First-principles data

[DFT-r2SCAN] Hf3Ag2 (space group I4/mmm): cell volume (Z = 2) = 199.1 Å³
[DFT-r2SCAN] C15 SrRh2: cell volume (24 atoms) = 454.9 Å³
[DFT-r2SCAN] Pd8Au2P (space group Immm): cell volume (Z = 2) = 342.8 Å³
[SevenNet-l3i5 (machine-learned potential)] PtAs2 (space group Pa-3): cell volume (12 atoms) = 223.1 Å³
[DFT-r2SCAN] SrPdGa3 (space group Cmcm, no. 63): cell volume (20 atoms) = 402.8 Å³
[DFT (LDA)] RbAlC2O6 (space group R-3, no. 148): cell volume (hexagonal axes) = 350.5 Å³, number of atoms in the cell = 30, volume per atom = 11.68 Å³
[DFT-HSE06] Nb2CoSi2 (space group Immm, no. 71): cell volume = 138.5 Å³, number of formula units Z = 2, volume per atom = 13.85 Å³
[DFT-r2SCAN] Nb2Co (space group I4/mmm, no. 139): cell volume (6 atoms) = 94.65 Å³
[PET-OMat-S (machine-learned potential)] Cs2ZrCl3I3 (space group R3m, no. 160): cell volume (hexagonal axes) = 1167 Å³, number of formula units Z = 3
[DFT-r2SCAN] Ba5SrS2Se4 (space group C2/m, no. 12): cell volume (Z = 2) = 828.5 Å³, volume per atom = 34.52 Å³
[DFT-PBEsol] YGdAl4 (space group F-43m, no. 216): cell volume = 478.1 Å³, number of formula units Z = 4
[r2SCAN+rVV10] HgSi2O4Cl2 (space group P21/m): cell volume = 662.0 Å³, number of atoms in the cell = 36
[MACE-MPA-0 (machine-learned potential)] LiPd2Zn (space group Fm-3m): cell volume (16 atoms) = 223.3 Å³
[DFT-PBEsol] ScHf2Sb (space group Cmcm, no. 63): cell volume = 355.8 Å³, number of formula units Z = 4
[DFT-PBEsol] BaSnS3 (space group R-3c): cell volume (hexagonal axes) = 743.3 Å³, number of atoms in the cell = 30
[DFT-r2SCAN] RbCuCaS2 (space group Cmme, no. 67): cell volume (Z = 4) = 580.9 Å³